| Formula | Symmetry | System | Functional | Result |
|---|---|---|---|---|
| tetragonal LaCoAl₆ | P4/mmm | - | r²SCAN | density of states N(E) averaged over approximately E_F ± 0.2 eV 0.401 states/eV per atom |
| tetragonal Ti₃Ag₂Al | P4/mmm | - | TM | density of states N(E) averaged over approximately E_F ± 0.2 eV 1.147 states/eV per atom |
| Bi-IV | Cmce | (010) biaxial strain, ε = -0.75% | GGA-PBEsol | density of states N(E) averaged over approximately E_F ± 0.2 eV 0.547 states/eV per atom; total energy per atom referenced to zero strain 0.671 meV per atom; direction-averaged in-plane stress σ_ip (positive for tension) -0.604 GPa |
| (112̄0)-oriented rhombohedral V₂O₃ surface | - | film 9.5 angstroms in thickness | vdW-DF-cx | density of states N(E) averaged over approximately E_F ± 0.2 eV 0.715 states/eV per atom; spin polarization near the Fermi level 59.15 %; maximum local spin moment 1.701 μB |